Crystal	Space group	Case	Method	Remark	Result
NaDySe2	R-3m	(10-11) surface, ending in half a plane of Na over Se, from the bulk band edges	r2SCAN+rVV10	4f levels left out	surface electron affinity 3.0 eV
boron arsenide (110) on top of trigonal silica(01-11)	-	-	r2SCAN+rVV10	-	ideal work of separation (W_sep) 0.820 J/m2; d_min (film–substrate) 1.37 Å; interface dipole -0.0449 eV
GaAl3As3Sb	Cm	(100)-plane biaxial strain: -1.5%, cell clamped out of plane	DFT (r2SCAN)	-	lowest zone-center optical phonon frequency (negative if imaginary) 58.95 cm⁻¹
Cu2CdSnSe3S	Cm	Sb on Sn's site	r2SCAN with HSE06 band edges	-	charge-state transition level (1+/0) referenced to the VBM 0.62 eV; donor ionization energy (1+/0) 0.12 eV
CmSeI	Pmmn	-	r2SCAN+rVV10	-	minimum Cm–Se interatomic distance 2.89 Å; minimum Cm–I interatomic distance 3.09 Å
Ta7Mo	C2/m	-	DFT (r2SCAN)	-	stiffness coefficient c46 1.7 GPa
Zr2Ni3P3	Pnma	-	DFT (r2SCAN)	-	zirconium 4d occupation number per atom 3.2; barycentre of the filled part of the Zr 4d band referenced to the Fermi energy -3.30 eV; nickel 3d occupation number per atom 8.9; barycentre of the filled part of the Ni 3d band referenced to the Fermi energy -2.57 eV; phosphorus 3p occupation number per atom 3.8; barycentre of the filled part of the P 3p band referenced to the Fermi energy -4.83 eV
Cs2TlBiBr6	P21/c	-	r2SCAN+rVV10	-	cesium 5p occupation number per atom 6.0; occupied Cs 5p band centre relative to the VBM -7.68 eV; thallium 6s occupation number per atom 1.9; occupied Tl 6s band centre relative to the VBM -4.03 eV; thallium 6p occupation number per atom 0.9; bismuth 6s occupation number per atom 2.0